tetragonal Be3Co4P (space group No. 123)
functional: PBEsol, harmonic
PBEsol first phonon gap edge ratio (upper/lower, 1 if gapless): 1.14
phonon zero-point energy (ZPE) with the PBEsol functional: 65.3 meV/atom
vibrational entropy at 298 K (PBEsol): 136.0 J/(mol K)

ScAuGe (space group F-43m), element: Au
functional: PBEsol, harmonic
PBEsol first phonon gap edge ratio (upper/lower, 1 if gapless): 1.25
phonon zero-point energy (ZPE) with the PBEsol functional: 30.1 meV/atom
vibrational entropy at 298 K (PBEsol): 104.4 J/(mol K)
average Au vibrational frequency (PBEsol): 100 cm-1
mean force constant of Au (PBEsol): 149 N/m
Au RMS thermal displacement per Cartesian direction at 0 K from PBEsol: 0.0324 Å

KBe2Br3Cl2 (space group C2)
functional: PBEsol, harmonic
PBEsol first phonon gap edge ratio (upper/lower, 1 if gapless): 1.11
phonon zero-point energy (ZPE) with the PBEsol functional: 39.5 meV/atom
vibrational entropy at 298 K (PBEsol): 294.4 J/(mol K)
harmonic lattice specific heat at 298 K computed with the PBEsol functional: 175.2 J/(mol K)

tetragonal Li4NaF5 (space group No. 87)
functional: PBEsol, harmonic
PBEsol first phonon gap edge ratio (upper/lower, 1 if gapless): 1
phonon zero-point energy (ZPE) with the PBEsol functional: 52.6 meV/atom
vibrational entropy at 298 K (PBEsol): 216 J/(mol K)
harmonic lattice specific heat at 298 K computed with the PBEsol functional: 211 J/(mol K)